Q: What does r²SCAN give for VTa<sub>2</sub>B<sub>4</sub> (space group Immm, no. 71)?
A: The ΔE<sub>hull</sub> is 50 meV per atom, the cohesive energy (E<sub>coh</sub>) is 7.27 eV/atom, the density of states at the Fermi level is 0.34 per eV per atom, the unrenormalised electronic heat capacity coefficient is 5.67 mJ/(mol K²), the theoretical density is 11.03 g cm⁻³ and the formation energy per atom including spin-orbit coupling is -0.796 eV/atom.

Task: estimate the r²SCAN+rVV10 result for VTe (space group P4/nmm).
Answer: Cv (T = 50 K) 16.4 J/(mol K), Cv (T = 100 K) 31.0 J/(mol K), Cv (T = 200 K) 43.0 J/(mol K), Cv (T = 298 K) 46.6 J/(mol K), Cv (T = 600 K) 49.0 J/(mol K) and Cv (T = 1000 K) 49.6 J/(mol K)

Task: estimate the PBEsol+DMFT result for Ga<sub>2</sub>VTa (space group Pm, no. 6).
Answer: Sommerfeld constant 3.696 mJ/(mol K²)

Task: estimate the r²SCAN+U+rVV10 result for NaPbCu2Br6 (space group C2/c).
Answer: ΔE<sub>hull</sub> 63 meV per atom, density of states at the Fermi level 0.21 per eV per atom, unrenormalised electronic heat capacity coefficient 5.0 mJ/(mol K²), theoretical density 4.77 g cm⁻³ and formation energy per atom including spin-orbit coupling -0.824 eV/atom

Task: estimate the r²SCAN, harmonic result for Al<sub>3</sub>BC (space group P6<sub>3</sub>cm, no. 185).
Answer: first phonon band gap edge ratio from r2SCAN (upper/lower, 1 when there is no gap) 1.02, r2SCAN-calculated energy of zero-point motion 83.4 meV per atom and vibrational entropy S<sub>vib</sub> at 298 K (r2SCAN) 65.0 J/(mol K)

Task: estimate the r²SCAN result for AuPdRhTi (space group Pmmm, no. 47).
Answer: ΔE<sub>hull</sub> 9 meV per atom, cohesive energy (E<sub>coh</sub>) 4.99 eV/atom, density of states at the Fermi level 0.19 per eV per atom, unrenormalised electronic heat capacity coefficient 1.76 mJ/(mol K²), theoretical density 12.51 g cm⁻³ and formation energy per atom including spin-orbit coupling -0.600 eV/atom

Q: What does r²SCAN give for MnPd6Sn (space group P4/mmm)?
A: The ΔE<sub>hull</sub> is 13 meV per atom, the cohesive energy (E<sub>coh</sub>) is 4.31 eV/atom, the density of states at the Fermi level is 0.63 per eV per atom, the unrenormalised electronic heat capacity coefficient is 11.84 mJ/(mol K²), the theoretical density is 10.92 g cm⁻³ and the formation energy per atom including spin-orbit coupling is -0.415 eV/atom.

Task: estimate the PBEsol+DMFT result for Ni<sub>3</sub>C (space group R-3c, no. 167).
Answer: Sommerfeld constant 8.144 mJ/(mol K²)

Task: estimate the r²SCAN result for HfRhAl (space group Pnma).
Answer: ΔE<sub>hull</sub> 0.0 meV per atom, cohesive energy (E<sub>coh</sub>) 6.04 eV/atom, density of states at the Fermi level 0.47 per eV per atom, unrenormalised electronic heat capacity coefficient 3.30 mJ/(mol K²), theoretical density 10.14 g cm⁻³ and formation energy per atom including spin-orbit coupling -0.914 eV/atom

Q: What does r²SCAN give for AgBiSBr2 (space group Cmcm)?
A: The lowest Γ-point phonon frequency excluding acoustic modes (imaginary reported as negative) is 12.05 cm-1, the α<sub>V</sub>/3 (300 K) is 21.90 ×10⁻⁶ K⁻¹, the Grüneisen parameter at room temperature is 1.596, the constant-pressure heat capacity at room temperature is 124.35 J/(mol K) and the S at 298.15 K is 230.55 J/(mol K).

Q: What does r²SCAN give for InCu<sub>3</sub>Pd<sub>4</sub> (space group P4/mmm, no. 123)?
A: The ΔE<sub>hull</sub> is 3 meV per atom, the cohesive energy (E<sub>coh</sub>) is 4.11 eV/atom, the density of states at the Fermi level is 0.24 per eV per atom, the unrenormalised electronic heat capacity coefficient is 4.48 mJ/(mol K²) and the theoretical density is 10.69 g cm⁻³.

Task: estimate the r²SCAN result for Al<sub>8</sub>Fe<sub>4</sub>Lu (space group I4/mmm, no. 139).
Answer: ΔE<sub>hull</sub> 0.0 meV per atom, cohesive energy (E<sub>coh</sub>) 4.35 eV/atom, density of states at the Fermi level 0.45 per eV per atom, unrenormalised electronic heat capacity coefficient 13.8 mJ/(mol K²) and theoretical density 5.46 g cm⁻³